First-principles data

At the PBE+rVV10L level, hexagonal TaB2 shows a cell volume (Z = 1) of 27.60 Å³.
At the PBEsol level, cubic NaKGeF6 (space group F-43m) shows a cell volume of 544.0 Å³, a number of formula units Z of 4 and a volume per atom of 15.11 Å³.
At the r2SCAN+rVV10 level, tetragonal Cd5TeSe4 (space group I-4) shows a cell volume of 591.0 Å³, a number of formula units Z of 2 and a volume per atom of 29.55 Å³.
At the LDA level, cubic Os3Ta (space group Pm-3m) shows a cell volume (Z = 1) of 57.75 Å³.
At the PBEsol level, Ca2Mg2AsS2Cl (space group Imm2) shows a cell volume (16 atoms) of 340.9 Å³ and a volume per atom of 21.31 Å³.
According to r2SCAN, LaSiN2 (space group Cmce) has a cell volume (32 atoms) of 437.4 Å³ and a volume per atom of 13.67 Å³.
At the PBEsol level, rutile SnO2 (space group P42/mnm) shows a cell volume of 73.06 Å³ and a number of atoms in the cell of 6.
At the r2SCAN level, C14 Ni3W2Si shows a cell volume of 144.2 Å³ and a number of atoms in the cell of 12.